ordered CaSe₀.₇₅S₀.₂₅ (P2/c) (temperature: 600 K) was studied in r2SCAN+rVV10, where its median mean free path of heat-carrying phonons equals 27 nm, its median velocity of the phonons responsible for heat conduction equals 2.7 km/s and its median heat-carrier lifetime equals 10 ps.
ordered Mg₀.₅Zn₀.₅S (P-4m2) (temperature: 600 K) was studied in DFT-r2SCAN, where its median mean free path of heat-carrying phonons equals 40 nm, its median velocity of the phonons responsible for heat conduction equals 2.9 km/s and its median heat-carrier lifetime equals 12 ps.